First-principles data

## 3R-TaS2
DFT (r2SCAN) results
plasma frequency along a: 3.64 eV
plasma frequency along b: 3.64 eV
plasma frequency along c: 0.56 eV

## monoclinic S6 Si1 Zn4 (Cc, No. 9)
DFT (r2SCAN) results
static dielectric constant: 10.1